Simulation summary

[r2SCAN] LiPmF4 (space group I41/a): elongation of the equilibrium crystal shape = 1.27, flatness of the equilibrium crystal shape = 1, Wulff-shape surface energy Σγ_hkl A_hkl/ΣA_hkl = 0.65 J/m^2, formation energy ΔEf for a 5 nm crystallite = -3.971 eV atom⁻¹